YAu [Cmcm] | DFT (PBEsol) | unit-cell volume (Z = 4): 184.4 Å³
AgKTe [P63/mmc, hexagonal] | DFT (PBE) | conventional cell volume: 198.9 Å³ | number of atoms in the cell: 6
Ga3In5N8 [C222, orthorhombic] | DFT (r2SCAN) | unit-cell volume (32 atoms): 368.4 Å³
AlRu2Sc [Fm-3m, cubic] | revTPSS | cell volume V: 234.7 Å³ | number of formula units Z: 4
Ga12HfY3 [P4/mmm, tetragonal] | DFT (r2SCAN) | volume of the unit cell: 296.3 Å³ | number of atoms in the cell: 16
AsB2Ca2Ir5 [P4/mbm, tetragonal] | DFT (r2SCAN) | unit-cell volume (Z = 2): 282.0 Å³ | volume per atom: 14.10 Å³
GeSn [R3m, rhombohedral] | MACE-MPA-0 (machine-learned potential) | cell volume (hexagonal axes): 876.2 Å³ | number of formula units Z: 15
Co2Si2TiV [P21/m, monoclinic] | DFT (PBEsol) | cell volume V: 146.5 Å³ | number of formula units Z: 2
Ge4SbSe5 [Immm, orthorhombic] | r2SCAN+rVV10 | unit-cell volume: 454.2 Å³ | number of atoms in the cell: 20
Mg3STe3Zn [R3m, rhombohedral] | DFT (r2SCAN) | unit-cell volume (hexagonal axes): 708.0 Å³ | number of atoms in the cell: 24 | volume per atom: 29.50 Å³
AgAl [Fd-3m, cubic] | DFT (PBEsol) | conventional cell volume (32 atoms): 519.5 Å³ | volume per atom: 16.23 Å³
Cs3Cu2NpCl9 [P-3m1] | r2SCAN+U+rVV10 | unit-cell volume (15 atoms): 421.1 Å³
chalcopyrite-type zinc germanium phosphide | DFT (r2SCAN) | cell volume V (16 atoms): 318.7 Å³ | volume per atom: 19.92 Å³
Be2CsI5 [C2, monoclinic] | PET-OMat-S (machine-learned potential) | conventional cell volume: 656.6 Å³ | number of atoms in the cell: 16 | volume per atom: 41.04 Å³
GaN [P42/mnm] | DFT (r2SCAN) | unit cell volume (8 atoms): 95.68 Å³
Rb2ZnSnTe4 [I-42m] | DFT (r2SCAN) | conventional cell volume: 576.0 Å³ | number of atoms in the cell: 16 | volume per atom: 36.00 Å³
PbCu2O3 [Pmmn] | hybrid DFT (HSE06) (remark: doubtful: it relaxed to a cell whose proportions differ from the given one's by over 8%) | unit cell volume: 191.9 Å³ | number of formula units Z: 2 | volume per atom: 15.99 Å³
Mg6Ga2N [Fm-3m] | MS0 | volume of the conventional unit cell (Z = 4): 637.7 Å³
AgZn5 [P-62m] | DFT (r2SCAN) | unit cell volume (Z = 1): 87.02 Å³
LiAg [R-3m] | DFT (PBE) (remark: doubtful) | unit-cell volume (hexagonal axes): 100.3 Å³ | number of formula units Z: 3
Mg6SnZn5 [Immm, orthorhombic] | DFT (r2SCAN) | unit cell volume: 441.8 Å³ | number of atoms in the cell: 24 | volume per atom: 18.41 Å³
cubic Sn3Y | MACE-MPA-0 (machine-learned potential) | conventional cell volume (Z = 1): 105.4 Å³
Al2As2Ga2NP [C2, monoclinic] | DFT (r2SCAN) | cell volume V: 297.2 Å³ | number of formula units Z: 2
Ga5InP3Sb3 [P3m1, trigonal] | MACE-MPA-0 (machine-learned potential) | cell volume V (12 atoms): 316.2 Å³
Pb5ZnSTe5 [P3m1] | PET-OMAD-S (machine-learned potential) | volume of the unit cell (Z = 1): 467.7 Å³
AlPt3 [Cmmm, orthorhombic] | PET-OMat-S (machine-learned potential) | cell volume (Z = 2): 121.8 Å³
SiP (silicon phosphide) [I4mm, tetragonal] | DFT-LDA | conventional cell volume (4 atoms): 62.02 Å³
HfN2Zr [P-6m2, hexagonal] | DFT-LDA | volume of the unit cell (4 atoms): 45.56 Å³
B7Tb3W [Cmcm, orthorhombic] | DFT (r2SCAN) | volume of the unit cell (44 atoms): 530.2 Å³
AgPd6Pt [Fm-3m, cubic] | DFT (r2SCAN) | unit cell volume (32 atoms): 485.6 Å³
MoO3 (molybdenum trioxide) [Pnna, orthorhombic] | DFT (PBEsol) | volume of the conventional unit cell (16 atoms): 219.2 Å³ | volume per atom: 13.70 Å³
Hg2MnSn2 [Fmmm, orthorhombic] | DFT (PBEsol) | volume of the unit cell (20 atoms): 446.3 Å³